Simulation summary

triclinic InMoO3 [No. 2], temperature: 300
functional: Boltzmann equation in r2SCAN
mean phonon Γ/ω at room temperature (r2SCAN BTE): 2.35 %
Wigner coherence term as a fraction of the total lattice thermal conductivity at room temperature (r2SCAN, Boltzmann transport): 10.74 %

La8CoNi2Ir [P2/m]
functional: DFT-r2SCAN
N(E_F) with SOC: 0.72 per eV per atom
spin-orbit-corrected cohesive energy E_coh: 4.48 eV atom⁻¹

orthorhombic La2CuAlS5 [No. 36], n-type carriers
functional: r2SCAN + SOC
Seebeck coefficient at 600 K and a carrier concentration of 1e+18 cm⁻³: -572 μV/K
Seebeck coefficient at 600 K and a carrier concentration of 1e+19 cm⁻³: -375 μV/K
Seebeck coefficient at 600 K and a carrier concentration of 1e+20 cm⁻³: -186 μV/K
Seebeck coefficient at 600 K and a carrier concentration of 1e+21 cm⁻³: -47 μV/K

tetragonal UMn2Si2 [No. 139]
functional: DFT-r2SCAN
U 6d partial density of states at the Fermi level per eV per U atom: 0.28
U 5f partial density of states at the Fermi level per eV per U atom: 0.67
Mn 3d partial density of states at the Fermi level per eV per Mn atom: 0.34
Si 3p partial density of states at the Fermi level per eV per Si atom: 0.096

monoclinic KLi2RhF6 [No. 15]
functional: DFT-r2SCAN
E_form: -2.61 eV atom⁻¹

monoclinic K2HAsO4·6H2O [No. 9]
functional: DFT-r2SCAN
principal EFG component V_zz at the As site: 9.39 ×10²¹ V/m²
electric field gradient asymmetry η at the arsenic nucleus: 0.28
modulus of the arsenic nuclear quadrupole coupling e²Qq/h: 70.6 MHz
highest ν_NQR(As): 35.8 MHz

scheelite-type AgTcO4 [I41/a]
functional: DFT-r2SCAN
E_form: -1.23 eV atom⁻¹

triclinic PtRh2Se5 [No. 2]
functional: r2SCAN+rVV10
E_form: -0.46 eV atom⁻¹

Ni2PtF8 [C2/m]
functional: r2SCAN+U shifted to the HSE06 gap
RI (long-wavelength limit): 1.71
high-frequency relative permittivity: 2.94
real refractive index (589 nm): 1.75
zero-frequency electronic birefringence Δn(0): 0.097
Δn at 589 nm: 0.109
reciprocal dispersive power: 31

cubic TaAg3 [No. 225]
functional: DFT-HSE06
C13: 142.4 GPa
C33: 151.4 GPa
C44: 99.79 GPa
Poisson's ratio (Voigt–Reuss–Hill average): 0.385

orthorhombic Tb3ReB7 [No. 63]
functional: DFT-r2SCAN
Tb 5d orbital occupancy per atom: 2.1
band center ε_5d − E_F of occupied Tb states: -3.02 eV
Re 5d orbital occupancy per atom: 5.7
band center ε_5d − E_F of occupied Re states: -2.84 eV
B 2p orbital occupancy per atom: 2.4
band center ε_2p − E_F of occupied B states: -3.64 eV

orthorhombic K3CrO4 [No. 42]
functional: DFT-HSE06
high-frequency relative permittivity: 2.73
optical refractive index: 1.65
Δn: 0.024
normal-incidence reflectivity from ε_∞: 0.060
clamped-ion polarisability: 12.0 Å³ per formula unit

RbKCaH4 [I4mm], (100) surface, 11.0 Å film
functional: HSE12s
surface electron affinity (EA): 0.73 eV

MnB2 [Pmmn]
functional: DFT-r2SCAN
imaginary dielectric function ε_2 (interband only) at 0.5 eV: 29
imaginary dielectric function ε_2 (interband only) at 0.75 eV: 25
imaginary dielectric function ε_2 (interband only) at 1 eV: 19
imaginary dielectric function ε_2 (interband only) at 1.25 eV: 18
imaginary dielectric function ε_2 (interband only) at 1.5 eV: 17
imaginary dielectric function ε_2 (interband only) at 2 eV: 19

CoPt2Pd [P4/mmm], on the lattice of CoPt2Ni
functional: WC
DOS near E_F (about ±0.2 eV): 1.147 states/eV per atom
⟨v_F⟩: 3.734 10⁵ m/s
spin polarisation of the electronic states near the Fermi level: -11.03 %
max. atomic spin moment m_s: 1.835 μB
orbital moment m_orb of the most strongly magnetic element: 0.049 μB

rhombohedral CrTiS3 [No. 148]
functional: DFT-r2SCAN
Cr 3d partial density of states at the Fermi level per eV per Cr atom: 0.17
Ti 3d partial density of states at the Fermi level per eV per Ti atom: 0.71
S 3p partial density of states at the Fermi level per eV per S atom: 0.067

β-Ga2O3 [C2/m], Fe on Ga's site next to S on O's site
functional: PBE0
remark: Fe_Ga–S_O(+6) may not be converged; Fe_Ga–S_O(+5) may not be converged; the host may rearrange around Fe_Ga–S_O(+5); the host may rearrange around Fe_Ga–S_O(+6)
(5+/6+) level relative to the valence band maximum: 0.84 eV

tetragonal Rb2AmCl6 [No. 87]
functional: r2SCAN+rVV10
formation energy relative to the convex hull: 14 meV atom⁻¹
energy of cohesion: 3.51 eV atom⁻¹
crystallographic density D_x: 3.87 g/cm3
ΔH_f (incl. SOC): -2.186 eV atom⁻¹

monolayer Sb2Te3 on TaSe2
functional: r2SCAN+rVV10 with HSE06 band edges
remark: this method failed a lab check: a barrier's change between two contacts, against spectra
E_c − E_F at the interface: 0.552 eV
E_F − E_v at the interface: 0.182 eV

V2Fe4BeSi [P4/mmm]
functional: DFT-r2SCAN
crystallographic density D_x: 7.23 g/cm3
E_compound − E_competing phases: 23 meV atom⁻¹
energy of cohesion: 4.82 eV atom⁻¹
total density of states (TDOS) at E_F: 0.02 per eV per atom

orthorhombic Sr3MgGe2 [No. 72], at 600 kelvin
functional: DFT-r2SCAN
lattice thermal conductivity: 0.88 W m-1 K-1
monoisotopic lattice thermal conductivity: 0.88 W m-1 K-1
lattice thermal conductivity at a grain size of 100 nm: 0.75 W m-1 K-1
lattice heat diffusivity: 0.67 mm²/s
isochoric volumetric heat capacity: 1.31 MJ/(m³ K)
heat-capacity-weighted anharmonic phonon linewidth as a percentage of frequency: 5.4

A15 Cr3Si
functional: DFT-PBEsol
crystallographic density D_x: 6.87 g/cm3
E_compound − E_competing phases: -155 meV atom⁻¹
total density of states (TDOS) at E_F: 0.65 per eV per atom
experiment: density 6430 kg/m³, or 6.43 g/cm³ (A15)

BiPt3O6 [Cmmm]
functional: DFT-r2SCAN
average Bader charge of Bi: 1.95 e
average Bader charge of Pt: 1.27 e
average Bader charge of O: -0.96 e

monoclinic Pd8B2As [No. 12]
functional: DFT-r2SCAN
small-sphere absorption in water over the 400–700 nm range: 18 μm²/μm³
small-sphere absorption in water over the 700–1350 nm range: 6.6 μm²/μm³

CoGaWO6 [P42nm]
functional: r2SCAN + SOC
SOC-induced valence-band spin splitting: 0.00 meV
spin splitting of the conduction band: 0.00 meV
linear spin-splitting coefficient of the conduction band: 0.06 eV Å

tetragonal Pb2CdSnTe4 [No. 99], (110) surface plane, 12.6-Å-thick slab
functional: DFT-HSE06
remark: doubtful: it includes the strain energy of another functional's geometry
surface energy per unit area: 0.12 J m-2

tetragonal Sc3CoNi2 [No. 123]
functional: DFT-r2SCAN
λ_dip (reflectance): 560 nm
R_min at the reflectivity dip: 38 %

monoclinic Nb6Mo [No. 12]
functional: DFT-HSE06
theoretical energy band gap: 0.00 eV

orthorhombic SrAg2GeSe4 [No. 23], positive charge carriers (holes)
functional: HSE06 + SOC
maximum PF/τ at room temperature: 2.7 ×10¹⁰ W/(m K² s)
maximum PF/τ at 600 K: 7.4 ×10¹⁰ W/(m K² s)
maximum PF/τ at 900 K: 13 ×10¹⁰ W/(m K² s)

Fe5O8 [C2/m]
functional: r2SCAN+U shifted to the HSE06 gap
n (E ∥ b, λ = 589 nm): 2.45
refractive index n_a at 589 nm: 2.58
refractive index n for 589 nm light polarised normal to (001): 2.86

AlInP2(112) (P-4m2) [zincblende (110)]/CuInS2(110) (I-42d) junction, lattice match 2
functional: r2SCAN+rVV10
interfacial separation energy per unit area: 1.66 J m-2
minimum atom–atom separation across the interface: 2.24 Å
interface dipole barrier: -0.10 eV

orthorhombic Y3TaO7 [No. 20], Mg_{Y} center, 8c lattice site at (0.23, 0.27, 0.26) in reduced coordinates
functional: r2SCAN with HSE06 band edges
remark: further charges may be stable
number of unpaired spins in charge state +3: 0.00
number of unpaired spins in charge state +2: 1
number of unpaired spins in charge state +1: 0.00
number of unpaired spins in charge state -1: 0.00